Calculated properties

Compound & Space group & Theory & Result \\
\hline
monoclinic Fe$_{2}$NiBr$_{8}$ & C2/m & r2SCAN+U+rVV10 shifted to the HSE06 gap & index of refraction along b at a wavelength of 589 nm 2.09; index of refraction at 589 nm for light polarized 14° from the c-axis 2.28; principal refractive index at 589 nm (16° from a) 2.36 \\
monoclinic BeSrKCl$_{5}$ & C2/c & r2SCAN+rVV10 shifted to the HSE06 gap & principal refractive index at 589 nm (10° from a) 1.61; index of refraction at 589 nm for light polarized 13° from the c-axis 1.62; index of refraction along b at a wavelength of 589 nm 1.63 \\
orthorhombic Pt$_{2}$PdCaO$_{6}$ & Cmmm & r2SCAN shifted to the HSE06 gap & a-axis refractive index at 589 nm 2.92; index of refraction along b at a wavelength of 589 nm 2.96; refractive index n in the crystallographic c direction at λ = 589 nm 3.19 \\
monoclinic SnAgAsSe$_{3}$ & P2$_{1}$/m & r2SCAN+rVV10 shifted to the HSE06 gap & RI at 589 nm (almost normal to the bc plane) 4.63; index of refraction at 589 nm for light polarized 6° from the c-axis 4.73; index of refraction along b at a wavelength of 589 nm 6.28 \\